Q: What does r2SCAN+rVV10 give for the 99Ru Mössbauer spectrum of PbRuCl6 (space group C2/m, monoclinic)?
A: The Ru isomer shift relative to Ru metal is -0.39 mm/s, the Ru quadrupole coupling constant is 1.21 mm/s, the main component Vzz of the EFG tensor at Ru is 15.7 ×10²¹ V/m² and the η of the EFG at Ru is 0.87.

Task: estimate the r2SCAN result for the 99Ru Mössbauer spectrum of Ru2GaAl (space group Fm-3m).
Answer: Ru isomer shift relative to Ru metal -0.49 mm/s and Ru quadrupole coupling constant 0.00 mm/s

Q: What does r2SCAN give for the 99Ru Mössbauer spectrum of Y7Ru6Sn23 (space group P-3m1, trigonal)?
A: The Ru isomer shift relative to Ru metal is -0.52 mm/s, the Ru quadrupole coupling constant is 0.22 mm/s, the main component Vzz of the EFG tensor at Ru is 2.83 ×10²¹ V/m² and the η of the EFG at Ru is 0.32.

Task: estimate the r2SCAN result for the 99Ru Mössbauer spectrum of MgVRuRh (space group F-43m).
Answer: Ru isomer shift relative to Ru metal -0.17 mm/s and Ru quadrupole coupling constant 0.00 mm/s

Q: What does r2SCAN give for the 99Ru Mössbauer spectrum of Zr3Ru2Ga4 (space group C2/m, monoclinic)?
A: The Ru isomer shift relative to Ru metal is -0.32 mm/s, the Ru quadrupole coupling constant is 0.47 mm/s, the main component Vzz of the EFG tensor at Ru is 6.09 ×10²¹ V/m² and the η of the EFG at Ru is 0.78.

Q: What does r2SCAN give for the 99Ru Mössbauer spectrum of Ru2NiSi (space group P4/mmm, tetragonal)?
A: The Ru isomer shift relative to Ru metal is -0.31 mm/s, the Ru quadrupole coupling constant is 0.22 mm/s, the main component Vzz of the EFG tensor at Ru is 2.82 ×10²¹ V/m² and the η of the EFG at Ru is 0.18.

Task: estimate the r2SCAN result for the 99Ru Mössbauer spectrum of WMnRuAl (space group F-43m, cubic).
Answer: Ru isomer shift relative to Ru metal -0.06 mm/s and Ru quadrupole coupling constant 0.00 mm/s